Ni8Al4BiSb3 [Cm]
functional: PET-OMat-S (machine-learned potential)
unit cell volume: 481.6 Å³
number of atoms in the cell: 32
volume per atom: 15.05 Å³